DFT results

formula  symmetry  system  method  result  expt.
YVO4 (yttrium orthovanadate)  Cmcm  -  r²SCAN  hole mass along the a-axis 0.92 m0; hole mass along the b-axis 3.4 m0; hole effective mass along the c axis 17 m0  -
ThOTe (thorium oxytelluride)  P4/nmm  at 600 K  r2SCAN+rVV10  median free path ℓ of the phonons that carry heat 7.1 nm; thermal-conductivity-weighted median phonon group velocity 2.1 km s⁻¹; κ-weighted median phonon relaxation time 4.6 ps  -
Cu2MnSnS4 (copper manganese tin sulfide)  Aem2  -  HSE06  calculated E_gap 0.0 eV  Cu2MnSnS4 (stannite, I-42m): band gap 1.59 eV (direct)
Ti2InN MAX phase  -  -  WC  DOS within ~0.2 eV of E_F 0.560 states/eV per atom  -
hexagonal La2O3  P-3m1  -  HSE06  calculated largest spacing between adjacent energy levels near the Fermi level 5.318 eV; calculated energy gap between occupied and unoccupied states 5.318 eV  band gap 6.0 eV (indirect, approximate)
Ca4P2Te  I-42d  -  r2SCAN+rVV10  ΔH_f -1.5 eV per atom  -
RbGaHfSe3  P21/m  -  r2SCAN+rVV10  energy above the convex hull 61 meV atom⁻¹; atomisation energy per atom 4.35 eV per atom; ρ 5.65 g/cm³; spin-orbit-corrected formation energy per atom -1.235 eV per atom  -
PbHgMn2Cl8  P2/m  -  r2SCAN+U+rVV10  energy above the convex hull 56 meV atom⁻¹; ρ 4.41 g/cm³; spin-orbit-corrected formation energy per atom -1.271 eV per atom  -
Ba2Ag3Ga4Sn  P-4m2  -  r²SCAN  DOS at the Fermi level 0.47 per eV per atom  -
LaGeS  P4/nmm  -  rev-vdW-DF2  DOS within ~0.2 eV of E_F 0.485 states/eV per atom  -
Au2ZnAl6  Immm  -  r²SCAN  free-carrier plasma energy without interband screening 6.40 eV; minimum unscreened ħω_p over polarizations 6.07 eV; first (lowest) plasmon energy 15.95 eV; percentage of solar radiation absorbed by an opaque slab 38 %; visible light transmittance of a 10 nm film 36 %; hyperbolic bandwidth 0.00 eV  -
Rb2KTcO4  I-4  at 10 GPa  HSE06  calculated E_gap 2.5 eV  -